Simulation summary

Compound & Space group & System & Functional & Energy relative to the unstrained cell [meV/atom] & Uniaxial stress, positive in tension [GPa] \\
\hline
BeMg3SeTeS2 & Cm & +1.6% uniaxial strain along [010] & DFT (PBEsol) & 0.974 & 0.828 \\